r²SCAN+U run on Cu3SnBr2F6 in C2/m, No. 12 finished: energy above hull (E_hull) = 77 meV atom⁻¹, Fermi-level density of states = 0.18 per eV per atom, bare Sommerfeld coefficient = 5.2 mJ/(mol K²), crystal density = 4.19 g/cm^3, spin-orbit-corrected formation energy per atom = -1.699 eV/atom